Compound  Symmetry  Case  Theory  Longest center-to-vertex distance in the Sn coordination polyhedron [Å]  Mean transverse normal strain [%]
NbSn2PtTe7Se  Pm  -2.25% uniaxial strain along [001]  PBEsol  3.058  0.959